DFT results

r2SCAN+rVV10 run on Rb2Ag2PaTe4 (C2/m, No. 12) finished: mean Bader basin volume (Rb) = 29.0 Å³, mean Bader basin volume (Ag) = 22.2 Å³, mean Bader basin volume (Pa) = 23.2 Å³, mean Bader basin volume (Te) = 43.7 Å³
r2SCAN run on Hf4NiRu3 (Pmmm, No. 47) finished: mean Bader basin volume (Hf) = 13.2 Å³, mean Bader basin volume (Ni) = 16.9 Å³, mean Bader basin volume (Ru) = 21.2 Å³